r2SCAN run on InRh2Mg3 in Cmmm, #65 finished: wavelength (dip in reflectance) = 420 nm, reflectance (dip in reflectance) = 39 %
r2SCAN run on Zn4CrSc in F-43m, #216 finished: wavelength (dip in reflectance) = 480 nm, reflectance (dip in reflectance) = 44 %
r2SCAN run on Ru7Zr4As6 in Im-3m, #229 finished: wavelength (dip in reflectance) = 620 nm, reflectance (dip in reflectance) = 47 %
r2SCAN run on Al4InRhSc in P4/mmm, #123 finished: wavelength (dip in reflectance) = 440 nm, reflectance (dip in reflectance) = 45 %
r2SCAN run on InY2N in R-3m, #166 finished: wavelength (dip in reflectance) = 740 nm, reflectance (dip in reflectance) = 46 %
r2SCAN run on Ir4TiCa2Si3 in P-4m2, #115 finished: wavelength (dip in reflectance) = 480 nm, reflectance (dip in reflectance) = 42 %
r2SCAN run on PdNiSc2 in P4/mmm, #123 finished: wavelength (dip in reflectance) = 460 nm, reflectance (dip in reflectance) = 31 %
r2SCAN run on In3Sc4Ge in Pmm2, #25 finished: wavelength (dip in reflectance) = 660 nm, reflectance (dip in reflectance) = 43 %